r2SCAN meta-GGA gives CaRuIrSi2 (I-4m2) a formation energy of -0.93 eV/atom.

r²SCANh predicts that Na2IrN (P3121, No. 152) has a formation energy of -0.13 eV/atom.

PET-OMat-S (machine-learned potential) gives PtCoNi2Al4 (Amm2, No. 38) a formation energy of -0.70 eV/atom.

r²SCAN+rVV10 gives MgZn3Se4 (I-42m) a formation energy of -0.97 eV/atom.

r2SCAN meta-GGA gives LiNiSi (P4/nmm, No. 129) a formation energy of -0.36 eV/atom.

optB88-vdW gives La3Pd4Pb4 (Immm) (remark: doubtful: it includes the strain energy of another functional's geometry) a formation energy of -0.52 eV/atom.

r2SCAN meta-GGA predicts that Ba3Cu2 (P4/mbm) has a formation energy of 0.05 eV/atom.

PET-OMAD-S (machine-learned potential) predicts that Pd3Pt3Ag2 (P2/m, No. 10) has a formation energy of -0.02 eV/atom.

r2SCAN meta-GGA predicts that Y2VO5 (C2/c, No. 15) has a formation energy of -3.42 eV/atom.

MACE-MPA-0 (machine-learned potential) gives LaAg2Al2 (I4/mmm) a formation energy of -0.37 eV/atom.

r2SCAN meta-GGA gives RuIrPd2 (R3m, No. 160) a formation energy of 0.05 eV/atom.

DFT (PBEsol) gives Pd3Te4 (Fd-3m, No. 227) a formation energy of -0.32 eV/atom.

r2SCAN meta-GGA gives Mo2InC (P-6m2, No. 187) a formation energy of 0.08 eV/atom.

rVV10 gives a 2D form of PbCdI4 (C2/m, No. 12) (1 layer) a formation energy of -0.85 eV/atom.

r²SCAN+U+rVV10 predicts that Cr2MoO8 (Cm, No. 8) has a formation energy of -1.73 eV/atom.

r2SCAN meta-GGA gives CoNi2PdN (P4/mmm, No. 123) a formation energy of -0.02 eV/atom.